Q: What does r2SCAN give for InGa2As3 (space group P6_3mc)?
A: The lowest zone-centre optic mode frequency (negative when imaginary) is 32.88 cm-1, the κl,avg (300 K) is 18.58 W/(m·K), the lattice thermal conductivity κ⊥ (normal to c) at room temperature is 20.91 W/(m·K) and the lattice thermal conductivity (κxx + κyy + κzz)/3 at room temperature with one isotope per element is 18.80 W/(m·K).

Q: What does r2SCAN give for AgCu2I4 (space group P-42m) (-1.2% (001) biaxial strain)?
A: The lattice strain Δd/d0 of the (001) planes is 1.756 %.

Q: What does r2SCAN give for Ca2IrRhN2 (space group Pmmm)?
A: The unit-cell edge length a is 3.721 Å, the unit-cell parameter b is 3.747 Å, the c-axis length is 6.978 Å, the calculated density is 6.883 g cm⁻³, the average distance from each atom to its closest neighbor is 2.094 Å and the average nearest-neighbor distance around Ir (CN = 2) is 1.861 Å.

Task: estimate the r2SCAN with spin–orbit coupling result for C11H14ClN3O (space group P2_1).
Answer: r2SCAN band gap with spin-orbit coupling 3.44 eV

Task: estimate the r2SCAN result for Mg2AgZnGa (space group P21/m).
Answer: 46 component of the elastic stiffness tensor in Voigt notation -6.3 GPa

Task: estimate the r2SCAN+rVV10 result for ZnBr2 (space group I41/acd).
Answer: zinc electric field gradient (Vzz) 0.71 ×10²¹ V/m², EFG asymmetry parameter η at the Zn site 0.94, abs(CQ) for Zn 2.09 MHz and highest zero-field quadrupole resonance frequency of the Zn nuclei 0.559 MHz

Q: What does r2SCAN+rVV10 give for C20H22CuO4 (space group P-1)?
A: The VB effective density of states at room temperature is 4.6e+20 cm^-3, the energy separation to the next valence band of the same spin is 0.08 eV and the magnitude of the VBM offset between spin channels is 0.09 eV.

Q: What does r2SCAN give for MgZrIn2 (space group Cmmm)?
A: The Zr-4d N(EF) per eV per Zr atom is 0.91, the In-5s N(EF) per eV per In atom is 0.023 and the In-5p N(EF) per eV per In atom is 0.18.

Q: What does HSE06 with spin–orbit coupling give for hole transport in Li4Ba3Sb4 (space group Immm)?
A: The largest ratio of power factor to scattering time at room temperature with a thermopower of at least 100 μV/K in magnitude is 7.1 ×10¹⁰ W/(m K² s).

Task: estimate the HSE06 result for Ba3Np2VO9 (space group P-3m1).
Answer: calculated lowest direct bandgap 0.84 eV

Task: estimate the r2SCAN+rVV10 shifted to the HSE06 gap result for CrPSe4 (space group C2/m).
Answer: calculated optical absorption onset relative to Eg 0.33 eV, photon energy at which the direct absorption coefficient reaches 10 μm⁻¹ 2.21 eV, direct-transition absorption coefficient α(589 nm) 5.8 per μm and limiting efficiency of a 0.5-micrometre-thick solar cell based on the direct absorption spectrum 23.5 %

Q: What does r2SCAN give for ScHf3 (space group P63/mmc)?
A: The shear modulus is 60 GPa and the elastic modulus is 150 GPa.

Q: What does r2SCAN with spin–orbit coupling give for HfFeCoB2 (space group I-4m2)?
A: The magnetization due to electron spin is 0.71 T.

Task: estimate the r2SCAN with spin–orbit coupling result for holes in SiTe2 (space group P21/c) (remark: The undoped crystal's own electrons and holes change the coefficient by 10 μV/K or more up to 10¹⁸ per cm³ at 900 K, and the second set's often at heavier doping and lower temperature too. Those values hang on the gap, and on giving electrons and holes the same relaxation time. r2SCAN usually makes a gap too narrow. HSE06 gives these bands a gap of 1.17 eV).
Answer: maximum PF/τ at 600 K 21 ×10¹⁰ W/(m K² s) and maximum PF/τ at 900 K 29 ×10¹⁰ W/(m K² s)

Task: estimate the r2SCAN result for LaLu3S4F4 (space group Imm2).
Answer: V/N 16.9 Å³ per atom

Task: estimate the r2SCAN+rVV10 shifted to the HSE06 gap result for P4O7S (space group P-1).
Answer: n(589 nm) at 42° from the a axis 1.71, refractive index for 589 nm light polarised at an angle of 31° to the b-axis 1.78 and refractive index (589 nm, 25° from c) 1.91

Task: estimate the r2SCAN+U+rVV10 result for Mn(BF4)2 (space group C2/m).
Answer: Mn local moment 4.29 μB

Task: estimate the r2SCAN result for a KCu2H3Se2O10(1 1 -2) slab (space group C2/m) (terminated by a half layer of O, with HO (out of HO2), CuHSeO2 (out of KCuHSe2O2), HO (out of HO2), a half layer of O and Cu beneath, from the bulk band edges).
Answer: VBM depth below vacuum 7.22 eV

Task: estimate the PBEsol result for Mg2Pb3S3Se2 (space group R-3m).
Answer: formation enthalpy -0.84 eV/atom

Q: What does HSE06 give for a Zn2Sn2AsP3(1 1 0) slab (space group C2) (terminated by a half layer of Zn, with As beneath, from the bulk band edges)?
A: The conduction band minimum below the vacuum level is 3.66 eV.

Task: estimate the r2SCAN+U+rVV10 result for Cs2CuHgCl6 (space group I4/mmm).
Answer: cesium electric field gradient (Vzz) -0.78 ×10²¹ V/m², EFG asymmetry parameter η at the Cs site 0.00, abs(CQ) for Cs 0.064 MHz, highest zero-field quadrupole resonance frequency of the Cs nuclei 0.014 MHz, copper electric field gradient (Vzz) -10.5 ×10²¹ V/m² and EFG asymmetry parameter η at the Cu site 0.00

Task: estimate the r2SCAN result for LaYAuSi3 (space group Fmmm).
Answer: La-5d N(EF) per eV per La atom 0.80, La-4f N(EF) per eV per La atom 0.063, Y-4d N(EF) per eV per Y atom 0.55, Au-5d N(EF) per eV per Au atom 0.078 and Si-3p N(EF) per eV per Si atom 0.099

Task: estimate the r2SCAN result for KGeVCl6 (space group C2) (↑↓↑↓ spin order).
Answer: total magnetic moment per atom 0.00 μB/atom

Task: estimate the r2SCAN result for a LiCuGe(11-22) slab (space group P-6m2).
Answer: vacuum work function 4.05 eV

Task: estimate the r2SCAN result for Y4PdSe2S (space group P2/m).
Answer: ρ × λ (worst axis) 30.0 ×10⁻¹⁶ Ω m²

Task: estimate the r2SCAN result for NaClO2 (space group C2/c).
Answer: bulk modulus K 28 GPa

Task: estimate the HSE06 with spin–orbit coupling result for conduction electrons in ordered InAs0.75P0.25 (space group P-43m).
Answer: maximum PF/τ at room temperature 0.74 ×10¹⁰ W/(m K² s), maximum PF/τ at 600 K 2.1 ×10¹⁰ W/(m K² s) and maximum PF/τ at 900 K 3.8 ×10¹⁰ W/(m K² s)

Task: estimate the r2SCAN+U+rVV10 result for LiTi3Cl8 (space group Cm).
Answer: E_hull 5 meV per atom and calculated density 2.72 g cm⁻³

Task: estimate the r2SCAN with HSE06 band edges result for an antimony dopant on a tin site in Ag2SnGeS4 (space group Pmn2_1).
Answer: charge-state transition level (0/+1) referenced to the VBM 1.33 eV, charge-state transition level (0/+1) under the CBM 0.86 eV, charge-state transition level (-1/0) referenced to the VBM 1.49 eV and charge-state transition level (-1/0) under the CBM 0.70 eV

Q: What does LDA give for rock-salt PbSe (applied [110]–[001] shear of +2.25%)?
A: The lowest zone-centre optic mode frequency (negative when imaginary) is 61.92 cm-1.

Task: estimate the r2SCAN result for RuRh2In3 (space group I4/mmm) (I4/mmm order with 67% unlike pairs).
Answer: V/N 16.5 Å³ per atom

Task: estimate the r2SCAN50 result for CsErS2 (space group R-3m).
Answer: calculated bandgap energy 5.40 eV